First-principles data

We ran DFT-r2SCAN on La2IrCu (Amm2) and found that its Im ε_inter at ħω = 3 eV is 15 and its Im ε_inter at ħω = 5 eV is 8.3.
We ran DFT-r2SCAN on BaGaSnH (P3m1) and found that its calculated band-gap energy is 0.6 eV.
We ran DFT-r2SCAN on LaYMg14 (P-6m2) and found that its CIELAB lightness L* is 90, its a* is 0.00, its CIE b* is 3 and its chroma (C*ab) is 3.
When FeHP2O7 (P21/c) is calculated with DFT-HSE06, the largest unsigned sphere-projected magnetic moment among iron sites is 4.06 Bohr magnetons.
When the interface of Ba0.5Sr0.5TiO3 with Na0.5Ag0.5TaO3, pseudomorphic on K0.5Ag0.5TaO3(001) is calculated with a dielectric-dependent hybrid+SOC (remark: this method failed a lab check: barrier for electrons), the conduction band discontinuity ΔEc (positive if higher in Na0.5Ag0.5TaO3) is 0.345 eV.
When ScNi3Ga2 (P63/mmc) ([0001] axis strained uniaxially by -3%) is calculated with PET-OMat-S (machine-learned potential), the energy relative to the unstrained structure is 5.931 meV atom⁻¹ and the stress along the uniaxial loading direction (positive for tension) is -4.700 GPa.
When MnFe2Sn3 (Cmmm) is calculated with DFT-r2SCAN, the calculated band-gap energy is 0.0 eV.
We ran DFT-PBEsol on LiTlC (F-43m) and found that its volume per atom is 14 A^3/atom.
When Ca3(BH4)3(BO3) (Cmc21) is calculated with DFT-HSE06, the calculated band-gap energy is 6.4 eV.
We ran DFT-HSE06 on WO3 (tungstia) (Im-3) and found that its electronic contribution to the dielectric constant is 6.97, its index of refraction is 2.64, its birefringence magnitude is 0.000, its optical reflectivity at photon energies below Eg is 0.203 and its αe is 8.30 Å³ per formula unit. As measured, WO3 (P21/c) has an electronic permittivity of 5 (300 K), a refractive index of 2.5 (single crystal, 298 K, mean of principal indices, modified Chaulnes method) and a size of the birefringence of 0.42 (single crystal, 298 K, maximum birefringence, modified Chaulnes method).
When Ba2Ni4CuSi4 (C2/m) is calculated with DFT-r2SCAN, the average Bader volume of Ba is 27.3 Å3, the average Bader volume of Ni is 15.4 Å3, the average Bader volume of Cu is 11.2 Å3 and the average Bader volume of Si is 19.0 Å3.
When the (100) CdBeTe2 surface (Pmc21) (BeTe termination above CdTe, from the bulk band edges) is calculated with DFT-HSE06, the E_vac − E_VBM is 5.5 eV.
When Ca3Mg2Ga (Cmmm) is calculated with DFT-r2SCAN, the Im ε_inter at ħω = 3 eV is 6.3 and the Im ε_inter at ħω = 5 eV is 2.8.
We ran DFT-r2SCAN on Au14InSn (P4/mmm) and found that its Drude plasma energy ħΩ_p is 6.91 eV, its rms Fermi velocity ⟨v_F²⟩^(1/2) is 10.2 ×10⁵ m/s, its resistivity–mean free path product (ρλ) is 11.0 ×10⁻¹⁶ Ω m², its lowest Drude plasma frequency is 6.66 eV, its max. plasma freq. is 7.03 eV and its resistivity–mean free path product along the best axis is 10.8 ×10⁻¹⁶ Ω m².
We ran DFT-r2SCAN on Fe5B3 (I4/mcm) and found that its number of electrons in occupied 3d states per Fe atom is 6.7, its centroid of the occupied Fe 3d PDOS (EF = 0) is -3.21 eV, its number of electrons in occupied 2p states per B atom is 2.8 and its centroid of the occupied B 2p PDOS (EF = 0) is -4.92 eV.
When the RhSi/InGaAs2(110) metal-semiconductor junction is calculated with DFT-r2SCAN, the interfacial energy γ is 1.15 J/m^2.
When NH4(H2O2)F (Pnma) is calculated with r²SCAN+rVV10, the mean Bader effective charge QB of N is -1.21 e, the mean Bader effective charge QB of H is 0.56 e, the mean Bader effective charge QB of O is -0.67 e and the mean Bader effective charge QB of F is -0.80 e.
When KLaSn2O6 (I-42m) is calculated with DFT-r2SCAN, the electron band mass is 0.33 m₀.
When P63/mmc Sc2O2S(0001) on P63/mmc MoTe2(0001) is calculated with r²SCAN+rVV10, the interfacial work of separation is 0.457 J/m^2, the d_min (film–substrate) is 3.38 Å and the interface dipole is 0.311 eV.
We ran r²SCAN+U on Zn2Mn(PO4)2 (P-1) and found that its TCW is 0.23 K.
When a substitutional Ca impurity at the In site (Ca(In)) in bixbyite diindium trioxide (defect on 24d at 0.28, 0, 0.25, under the growth conditions where it forms most easily) is calculated with r²SCAN with HSE06 band edges (remark: further charges may be stable), the formation energy with the Fermi level at midgap is 1.64 eV.
We ran DFT-r2SCAN on the (100) Sc2CuAu3 surface (P4mm) (ScCuAu termination above ScAu2) and found that its WF is 3.7 eV.
When Co2ZnGa (I4/mmm) is calculated with DFT-r2SCAN, the PDOS(EF) of cobalt 3d orbitals per eV per atom of Co is 0.90, the PDOS(EF) of zinc 3d orbitals per eV per atom of Zn is 0.030, the PDOS(EF) of gallium 4s orbitals per eV per atom of Ga is 0.018 and the PDOS(EF) of gallium 4p orbitals per eV per atom of Ga is 0.14.
We ran DFT-r2SCAN on SrAu6Ga4 (P-6m2) and found that its bulk elastic modulus is 102 GPa.